DFT results

We ran SevenNet-0 (machine-learned potential) on Y2ZnTiO6 in #148 and found that its unit-cell volume (hexagonal axes) is 361.6 Å³ and its number of formula units Z is 3.
When Ag2SnSTe2 in #156 is calculated with PBEsol, the unit-cell volume is 139.7 Å³ and the number of formula units Z is 1.